Simulation summary

According to r²SCAN+rVV10, CsKNaBi (space group P-3m1) has an elastic constant (C11) of 27.4 GPa, an elastic constant (C12) of 8.2 GPa, an elastic constant (C13) of 6.7 GPa, an elastic constant (C33) of 20.9 GPa, an elastic constant (C44) of 7.7 GPa and an elastic constant (C14) of -0.2 GPa.

At the r²SCAN+rVV10 level, Ba<sub>8</sub>IrAu<sub>2</sub> (space group C2/m) shows an elastic constant (C44) of 5.1 GPa, an elastic constant (C55) of 4.1 GPa, an elastic constant (C66) of 5.6 GPa, an elastic constant (C15) of -0.3 GPa, an elastic constant (C25) of 0.7 GPa and an elastic constant (C35) of -2.3 GPa.

At the r²SCAN level, Mo5Si3 (space group P63/mcm) shows an elastic constant (C11) of 439 GPa, an elastic constant (C12) of 174 GPa, an elastic constant (C13) of 149 GPa, an elastic constant (C33) of 436 GPa and an elastic constant (C44) of 109 GPa.

According to r²SCAN, RuPdP (space group F-43m) has an elastic constant (C11) of 452 GPa, an elastic constant (C12) of 113 GPa and an elastic constant (C44) of 55.7 GPa.